Simulation summary

Calculations on S substituting for C (site 2 of 3) in Zr4Ta2C5 (space group C2/m) (1 in 15) with HSEsol yield a DOS within ~0.4 eV of EF of 0.237 states/eV per atom.
With PBEsol, we obtain for N-site P (P_N) (site 7 of 7) in W6V2CN7 (space group P3m1) (4.76% P) a DOS within ~0.4 eV of EF of 0.428 states/eV per atom.
With r2SCAN, we obtain for neutral antisite Mg on the Sc sublattice (MgSc) (8-fold site) in Sc3Mg5 (space group I4/mmm) (32-atom cell) a DOS within ~0.4 eV of EF of 0.817 states/eV per atom.
Calculations on a neutral Bi vacancy (site 1 of 2) in BaBi4O6Cl2 (space group I4/mmm) (26-atom cell) with HSE03 yield a DOS within ~0.4 eV of EF of 0.551 states/eV per atom.